Computed values

Zr<sub>4</sub>MnRuO (space group F-43m), double counting: fixed, bands: pbesol, kelvin: 600 by PBEsol+DMFT at 600 K with a fixed double counting, paramagnetic => paramagnet's gap by DMFT 0.0 eV, mass enhancement by DMFT 1.71, electronic heat capacity coefficient γ by DMFT, per formula unit 16.9 mJ/(mol K²), lasting local moment by DMFT 1.50 μB, instantaneous local moment by DMFT 2.61 μB